{"formula": "HfTa3Si2", "sg": "Fmm2", "case": "(110) surface", "xc": "RPA, on RPBE's structures", "E_ads^RPA(CO) [eV]": -1.90}